First-principles data

crystal	symmetry	case	method	remark	surface energy [J/m²]
Nb2VC3 (010)	C2/m, monoclinic	-	DFT (r2SCAN)	-	1.47
Hf2Al3	Fdd2	(100) surface	DFT (r2SCAN)	-	1.92
Ag3Au3Ge10P12 (112)	C2, monoclinic	-	r2SCAN+rVV10	may be polar	1.00
LaSi2P6	Cmc21	(130) surface, ending in P (out of LaSiP2) over P, 3 P, LaSiP (out of LaSiP2) and LaSiP	DFT (r2SCAN)	-	0.87
ZrNi2Al4Si	I4/mmm	(114) surface, no spin	r2SCAN+rVV10	-	1.69
MnV5Cl12	P-3m1	(01-12) surface	r2SCAN+U+rVV10	-	0.50
Rb2WO3(TeO3)	P-43m	(100) surface	DFT (r2SCAN)	may be polar	0.98
hexagonal barium aluminate (10-11)	P6_3, hexagonal	-	r2SCAN+rVV10	-	1.68
HfNiGe	Pnma	(013) surface, no spin	DFT (r2SCAN)	-	2.03
CdSnSb2	I-42d	(110) surface, 9.2 Å film	DFT (PBEsol)	-	0.46
TiNiP	Pnma	(001) surface, ending in Ti over P	DFT (r2SCAN)	-	2.33
Heusler HfPd2Sn	Fm-3m	(110) surface, 11.5 Å film	optB86b-vdW	doubtful: it includes the strain energy of another functional's geometry	1.57